Calculated properties

Crystal  Symmetry  Case  Theory  δ_IS (Np, rel. to NpAl₂) [mm/s]  Np Mössbauer quadrupole coupling constant e²qQ [mm/s]  Np-site V_zz [×10²¹ V/m²]  Asymmetry parameter η of the Np EFG tensor
rhombohedral Li₂InNpO₆  R3  recoil-free γ-ray resonance absorption by neptunium-237  r2SCAN  -83  -11.12  -5.68  0.00